DFT results

| compound | space group | functional | result |
|---|---|---|---|
| Rb2ZnMnF6 | Fm-3m, no. 225 | r²SCAN+U | energy above hull (E_hull) 0.0 meV/atom; density 4.63 g/cm^3 |
| BaSrCa2Sb2O | I4mm, no. 107 | r²SCAN+rVV10 | energy above hull (E_hull) 4 meV/atom; cohesive energy of the solid 4.35 eV atom⁻¹; density 4.65 g/cm^3; heat of formation with spin-orbit effects included -1.919 eV atom⁻¹ |